SrCrSnAs2 (C2/m) / r²SCAN / V/N: 26 Å³ per atom
Sc5Pd3 (P63/mcm) / r²SCAN / shortest Sc–Pd bond length: 2.81 Å / NN Sc–Sc separation: 2.82 Å
LiAlSbS4 (Imma) / r²SCAN / V/N: 20 Å³ per atom
Ca2ZnIn3 (Cm) / r²SCAN / imaginary part of the dielectric constant due to interband transitions at 0.5 eV: 24 / imaginary part of the dielectric constant due to interband transitions at 0.75 eV: 33 / imaginary part of the dielectric constant due to interband transitions at 1 eV: 25 / imaginary part of the dielectric constant due to interband transitions at 1.25 eV: 22 / imaginary part of the dielectric constant due to interband transitions at 1.5 eV: 25 / imaginary part of the dielectric constant due to interband transitions at 2 eV: 29
Rh7Sn3 (C2/m), -3% uniaxial strain along [010] / r²SCAN / V/N: 15 Å³ per atom
MoWB (P4/nbm), 2 + 2 superlattice / GGA-PBEsol / K_0: 329 GPa
Ti6NbAl5 (Cmmm) / r²SCAN / EFG V_zz (Nb): -0.21 ×10²¹ V/m² / Nb quadrupolar asymmetry parameter η_Q: 0.62 / abs(C_Q) for Nb: 1.64 MHz / highest Nb NQR frequency: 0.264 MHz
Sr2ZnAsP (Cmc21) / r2SCAN+rVV10 / max. phonon frequency: 279 cm-1 / highest LO phonon frequency at Γ: 278 cm-1 / mean vibrational frequency: 147 cm-1 / θ_D (from mean phonon frequency): 282 K / maximum phonon gap: 0 cm-1 / zero-point energy correction: 27.3 meV per atom
Ti4Al (Imma) / r²SCAN / ω_p: 1.42 eV / rms electron group velocity at E_F: 1.46 ×10⁵ m/s / interconnect figure of merit ρλ: 38.7 ×10⁻¹⁶ Ω m² / plasma frequency along the direction where it is lowest: 0.73 eV / plasma frequency along the direction where it is highest: 1.90 eV / product of resistivity and electron mean free path along the most favourable axis: 23.0 ×10⁻¹⁶ Ω m²
Ac3CrN5 (I4/mcm) / r2SCAN shifted to the HSE06 gap / ordinary refractive index at 589 nm: 3.14 / n (E ∥ c, λ = 589 nm): 3.35
ZrCr2 deposited on InGaAs2(001) / r2SCAN with HSE06 band edges (remark: this method failed its lab check) / Schottky barrier height for electrons: -0.11 eV / Schottky barrier height for holes: 0.63 eV
RbReCl6 (R-3) / r2SCAN+rVV10 / abs(C_Q) for Re: 522 MHz / highest Re NQR frequency: 157 MHz / EFG V_zz (Cl): 13.9 ×10²¹ V/m² / Cl quadrupolar asymmetry parameter η_Q: 0.17 / abs(C_Q) for Cl: 27.5 MHz / highest Cl NQR frequency: 13.8 MHz
AlF2Br (C2/m) / HSE06+D3 / ρ: 2.633 g/cm3 / average distance from each atom to its closest neighbor: 1.829 Å / cell parameter a: 10.73 Å / unit-cell parameter b: 6.498 Å / length of lattice vector c: 6.556 Å / interaxial angle β in the conventional cell: 127.0 deg
amorphous Ge20Te80 / r2SCAN+rVV10 (remark: a learned potential made the glass) / mass density: 5.435 g/cm3 / Young's modulus: 19.058 GPa / CN_avg: 2.527 / average bond length: 2.721 Å / formation energy E_f: 0.079 eV atom⁻¹
YPt4CuGa2 (R-3m) / r²SCAN / real part of the relative permittivity at 633 nm: -6.4 / optical dielectric constant (imaginary part, 633 nm): 20
Cs2K3TlCl6 (C2/m) / r2SCAN+rVV10 / shortest K–Cl bond length: 3.09 Å / shortest Tl–Cl bond length: 3.27 Å / shortest Cs–Cl bond length: 3.36 Å
Ba4GaO (P21/m) / HSE / calculated band gap: 0.0 eV
AgZn5 (F-43m) / PET-OMAD-S (machine-learned potential) / G_VRH: 37.60 GPa / VRH-averaged elastic modulus E: 99.26 GPa / energy difference ΔE with respect to the P-62m phase: 54.74 meV per atom / Hill-averaged Poisson ratio: 0.320 / longitudinal acoustic velocity (polycrystalline average): 4.135 km s⁻¹ / transverse sound velocity v_t of the polycrystalline aggregate: 2.127 km s⁻¹
full-Heusler Co2FeAl(100) on tetragonal lanthanum copper oxysulfide (001) / r2SCAN+rVV10 / smallest cross-interface atomic separation: 2.38 Å / dipole-induced potential shift at the interface: 0.43 eV
HfWN2 (P4/mmm), no spin / r²SCAN / K_0: 323 GPa
ZrInSn (Cmcm), (0 0 1) surface plane, 6.2 Å film / r²SCAN / specific surface energy: 1.2 J m-2
Al4As2O9 (Pbam), at 600 K / r²SCAN / 100 × F_cubic/F_harmonic at classical thermal displacements: 18 / four-phonon scattering as a percentage of all scattering of heat-carrying phonons: 6 / percentage of lattice thermal conductivity from wave-like tunnelling: 11
Sr2NiGa (R3m) / r2SCAN+rVV10 / modulus of rigidity: 6.5 GPa / Young's modulus: 17.9 GPa / ν: 0.39 / ρ: 4.02 g/cm3 / hydrostatic bulk modulus: 25.0 GPa / universal anisotropy index A^U: 2.1
filled skutterudite BaFe4P12 / r²SCAN / energy above the ground-state hull: 83 meV per atom / energy of cohesion: 4.04 eV atom⁻¹ / ρ: 4.97 g/cm3